First-principles data

DFT (r2SCAN) gives the neutral V_O defect in trigonal Sc9Mg3O2 (P-3m1, trigonal) (oxygen-rich environment) a defect formation energy (no ionic relaxation) of 6.80 eV.

r2SCAN+rVV10 predicts that orthorhombic CsBa2PaS5 (Immm, orthorhombic) has an energy above the hull (EAH) of 1 meV atom⁻¹, an atomization energy per atom of 5.17 eV/atom, a mass per unit volume of 4.49 g/cc and a DFT+SOC formation energy of -2.129 eV/atom.

WC gives a slab model of the (0001) surface of Au3Sb2 (around 8 Å in thickness) a density of states within about 0.2 eV of the Fermi energy of 0.450 states/eV per atom.

DFT (r2SCAN) predicts that YNi4Pd8 (I4/mmm) has an enthalpy of formation of -0.25 eV/atom.

PET-MAD-S 1.6 (machine-learned potential) gives rhombohedral Pb2Zn4S5Se (R3m, rhombohedral) (lattice parameters set to Hg2Zn4S5Se values) a min. optical phonon freq. at Γ (imag. as negative) of -46.79 cm-1.

r2SCAN with spin–orbit coupling predicts that holes in CuPt-ordered Ga2AsP (R3m) has a highest power factor normalised by the relaxation time at 300 K of 8.8 ×10¹⁰ W/(m K² s), a highest power factor normalised by the relaxation time at 600 K of 31 ×10¹⁰ W/(m K² s) and a highest power factor normalised by the relaxation time at 900 K of 60 ×10¹⁰ W/(m K² s).

DFT (r2SCAN) predicts that cubic Mn4P6N12S (I-43m, cubic) has an average manganese spin moment with its induced spin polarisation included of 4.94 μ_B.

rVV10 gives a 2D form of monoclinic ordered SnS1.2Se0.8 (C2/m, monoclinic) (thickness of 2 layers) a surface ionisation energy of 6.34 eV.

r2SCAN+rVV10 gives tetragonal RbKCa2Sb2 (P4mm, tetragonal) an electron effective mass m* of 0.75 m_0.

r2SCAN+rVV10 predicts that monoclinic Cd2Sn2AsP3 (C2, monoclinic) (temperature: 300 K) has a κ_L along a of 12 W m-1 K-1, a κ_L along b of 11 W m-1 K-1 and a κ_lat (c axis) of 12 W m-1 K-1.

DFT (PBEsol) predicts that monoclinic Zn4S2SeTe (Pm, monoclinic) (uniaxial strain ε = -1.6% along [100]) has a min. optical phonon freq. at Γ (imag. as negative) of 44.36 cm-1.

DD-RSH-CAM predicts that N vacancy in Ca3AlN3 (P21/c) (site 4e at 0.34 0.07 0.68) has a (+3/+2) level relative to the valence band maximum of 0.71 eV, a (+3/+2) level's depth below the conduction band minimum of 3.33 eV, a (+2/+1) level relative to the valence band maximum of 1.53 eV, a (+2/+1) level's depth below the conduction band minimum of 2.50 eV, a (+1/0) level relative to the valence band maximum of 3.63 eV and a (+1/0) level's depth below the conduction band minimum of 0.41 eV.

DFT (r2SCAN) gives spinel CoRh2S4 (1 1 0) (S-terminated, with Rh beneath, from the bulk band edges) a conduction band minimum below the vacuum level of 4.89 eV.

r2SCAN+rVV10 gives Cs2Ag2CaBr6 (C2/m) an electron mass parallel to the b-axis of 0.36 m_0, an electron effective mass along [100] of 0.37 m_0 and an electron effective mass perpendicular to the ab plane of 0.52 m_0.

r2SCAN+D3(BJ) predicts that monoclinic Cu3Cd2AsO6 (C2/m, monoclinic) has a computed minimum direct band gap of 0.622 eV.

r2SCAN+U predicts that orthorhombic V3O2F5 (Immm, orthorhombic) has a mean force-constant self-term for V of 343 N/m, a mean force-constant self-term for O of 250 N/m and a mean force-constant self-term for F of 132 N/m.

DFT (r2SCAN) gives trigonal TlRhCrO6 (P312, trigonal) (remark: doubtful) a V/N of 11.6 Å³ per atom.

DFT (r2SCAN) predicts that LaScCu2Sn2 (P-3m1) has an enthalpy of formation of -0.63 eV/atom.

hybrid DFT (HSE06) gives cubic FrTaN2 (Fd-3m, cubic) a computed min. direct gap of 3.12 eV, a computed band gap including spin-orbit coupling of 3.04 eV and a computed minimum direct band gap with spin-orbit coupling of 3.04 eV.

hybrid DFT (HSE06) predicts that GeF4 (I4/mmm) has a computed E_g (1L) of 7.27 eV.

DFT (r2SCAN) gives hexagonal Na6BeS4 (P6_3mc, hexagonal) a VB1–VB2 splitting of 0.05 eV.

DFT (PBEsol) gives orthorhombic B5N3PAs (Imm2, orthorhombic) (remark: doubtful: the gap is so narrow that the bands may be inverted) a hole eff. mass (directional harmonic avg.) of 0.227 m_0.

DFT (r2SCAN) gives the neutral v_Sc defect in scheelite-type scandium vanadate (scandium-rich environment) a ΔE_f of 13.92 eV.

DFT (r2SCAN) predicts that orthorhombic W3CrNi4B4 (Pmn2_1, orthorhombic) has a compression modulus of 301 GPa.